First-principles data

Sn3Si5C6Ge2 (P3m1, No. 156) by r2SCAN+rVV10 => unit cell volume (16 atoms) 238.9 Å³
tetragonal dimanganese antimonide by HSEsol => volume of the unit cell (Z = 2) 116.9 Å³, volume per atom 19.48 Å³
ZrIrSi (Pnma, No. 62) by LDA => unit cell volume (12 atoms) 185.6 Å³, volume per atom 15.47 Å³
K4LiBi2 (R-3m, No. 166) by PBE => volume of the conventional unit cell (hexagonal axes) 1707 Å³, number of formula units Z 6
Ca2AgInO4 (P4/mmm, No. 123) by PW91 => cell volume V (Z = 1) 138.6 Å³
HfCuSn (P63mc, No. 186) by PBE => unit cell volume (Z = 2) 112.4 Å³, volume per atom 18.73 Å³
SrIrFeB2 (I-4m2) by HSE06 (remark: doubtful) => unit cell volume 158.2 Å³, number of atoms in the cell 10
MgYZn4 (P6/mmm) by HSE06 => unit cell volume (Z = 1) 112.5 Å³
PbO2 (Pnma) by MS-B86bl => cell volume (12 atoms) 167.2 Å³
tetragonal Sr8Fe8O23 by r²SCAN => unit-cell volume 907.9 Å³, number of formula units Z 2, volume per atom 11.64 Å³
In4Ga2P3As3 (Pmm2, No. 25) by PET-MAD-S 1.6 (machine-learned potential) => volume of the unit cell (Z = 1) 301.3 Å³
RhPt (P4/mmm, No. 123) by PBE => unit cell volume (2 atoms) 29.78 Å³